First-principles data

CsRa$_2$LuS$_4$ [Cmmm, no. 65] was studied in r2SCAN+rVV10, where its total magnetic moment equals 0.00 μB per formula unit.
CuMg$_2$InSe$_4$ [I-42m, no. 121] was studied in DFT-r2SCAN, where its total magnetic moment equals 0.00 μB/formula unit.
LuCuAl$_2$ [Cmcm, no. 63] was studied in DFT-r2SCAN, where its magnetic moment per formula unit equals 0.00 μB.
Within r2SCAN+D3(BJ)-ATM, TaTi$_5$C$_4$ [P3m1, no. 156] (remark: another spin order may be lower) is found to have a total spin moment of 1.01 μB per formula unit.
Within DFT-r2SCAN, UO$_2$ [Cmce, no. 64] is found to have a net moment of 2.00 μB/formula unit.
Within r2SCAN+U, NaGaMo$_3$O$_8$ [P6$_3$mc, no. 186] is found to have a total magnetization per formula unit of 0.00 μ_B.
CuGaAlF$_7$ [Imma, no. 74] was studied in r2SCAN+D4, where its magnetic moment equals 0.00 μB/formula unit.
Within PBE+U, RbTl2CrO3 [Pnma] (remark: another spin order may be lower) is found to have a magnetic moment of 2.98 μB per formula unit.
Within revPBE, MoWRu$_4$Co$_2$ [P-6m2, no. 187] (remark: another spin order may be lower) is found to have a total magnetization per formula unit of 3.18 μ_B.
Nb$_6$CoGa [Pm-3, no. 200] was studied in DFT-r2SCAN, where its total magnetic moment per formula unit equals 0.00 μB.
Within HSE06+D3, Ag$_2$PbSeS$_2$ [Cmc2$_1$, no. 36] is found to have a total magnetic moment of 0.00 μB per formula unit.
Within r2SCAN+rVV10, Mg$_3$TaON$_3$ [Cm, no. 8] is found to have a total magnetic moment per formula unit of 0.00 μB.
RhNiPd$_4$ [Amm2, no. 38] was studied in DFT-r2SCAN (remark: another spin order may be lower), where its total magnetic moment per formula unit equals 3.91 μB.
Within DFT-r2SCAN, KCo$_2$P$_2$ [I4/mmm, no. 139] is found to have a total spin moment per formula unit of 0.00 μB.
KrF$_2$ [I4/mmm, no. 139] was studied in PBE0, where its total magnetic moment per formula unit equals 0.00 μB.
Within PBE0, RbLuF$_4$ [Cmcm, no. 63] is found to have a total magnetic moment per formula unit of 0.00 μB.
Zr15GeO32 [I-42m] was studied in DFT-r2SCAN, where its total magnetic moment equals 0.00 μB/formula unit.
Within revPBE+D3, L12 UAl$_3$ (remark: in its own antiferromagnetic order) is found to have a magnetic moment of 0.00 μB per formula unit.
Within DFT-PBE, YCo2Si [R-3m] is found to have a magnetic moment of 0.00 μB/formula unit.
FePd$_3$Si$_2$ [P2$_1$/m, no. 11] was studied in DFT-PBEsol, where its total magnetization per formula unit equals 0.00 μ_B.
HfTiZnN [P6$_3$mc, no. 186] was studied in DFT-r2SCAN, where its total spin moment equals 0.00 μB per formula unit.
SrCu$_2$O$_4$ [Fmmm, no. 69] was studied in DFT-HSE06, where its total magnetic moment equals 0.00 μB per formula unit.
Within DFT (LDA), Pt6Ni5Si [Cmmm] (remark: another spin order may be lower) is found to have a magnetic moment of 3.59 μB per formula unit.
Zr$_2$V$_2$CuAg$_3$Ga$_8$ [Fmm2, no. 42] was studied in r2SCAN+D3(BJ)-ATM (remark: another spin order may be lower), where its net moment equals 3.88 μB/formula unit.